[DFT (PBE)] trigonal Cu1 La1 P1 Sb1 Zn1 (#156): formation enthalpy = -0.63 eV atom⁻¹